KAgZrSeS₂ (P2₁/m) by r2SCAN => first moment of the normalized potassium partial phonon density of states 101 cm^-1, first moment of the normalized silver partial phonon density of states 94 cm^-1, first moment of the normalized zirconium partial phonon density of states 150 cm^-1, first moment of the normalized selenium partial phonon density of states 135 cm^-1, first moment of the normalized sulfur partial phonon density of states 235 cm^-1
V₄GaC₂ (Cmcm) by r2SCAN => EFG Vzz (Ga) 1.88 ×10²¹ V/m², (Vxx − Vyy)/Vzz at the Ga site 0.67, Ga quadrupolar coupling constant CQ (absolute value) 7.76 MHz, Ga NQR frequency ν_NQR (highest line) 4.16 MHz, EFG Vzz (C) -0.44 ×10²¹ V/m², (Vxx − Vyy)/Vzz at the C site 0.61
Ca₃SnSe₄ (P4/mmm) by r2SCAN+rVV10 => hole effective mass mh* in the (001) plane 0.069 m₀
Li₃AlN₂ (Ia3̄), negative charge carriers (e⁻) by r2SCAN + SOC => S (600 K, doping 1e+18 cm⁻³) -562 μV/K, S (600 K, doping 1e+19 cm⁻³) -365 μV/K, S (600 K, doping 1e+20 cm⁻³) -180 μV/K, S (600 K, doping 1e+21 cm⁻³) -53 μV/K
Cu₃Sb₂ (Pnma) by PBEsol => volume per atom 17.4 Å3/atom
Y₅BiP₆ (C2/m) by r2SCAN => E above hull 68 meV/atom, E_coh per atom 5.10 eV atom⁻¹, ρ 4.97 g/cm^3, formation energy E_f calculated with spin–orbit coupling (SOC) -1.469 eV atom⁻¹
CuGa₂O(SeO₃)₃ (Pmna) by r2SCAN+U => per-atom electron population of the occupied Se(4p) states 2.1, barycentre of the filled part of the Se 4p band referenced to the valence band edge Ev -4.86 eV, per-atom electron population of the occupied O(2p) states 4.9, barycentre of the filled part of the O 2p band referenced to the valence band edge Ev -2.94 eV
SnGe₅Si₂ (Pmm2) by PBEsol => volume per atom 23.4 Å3/atom